NbNiPt5 in P4/mmm by r2SCAN → Re(ε) at 633 nm 18, imaginary permittivity ε″ at 633 nm 29